Simulation summary

CoGaSn (F-43m, No. 216)
functional: MS-B86bl
calculated band gap: 0.00 eV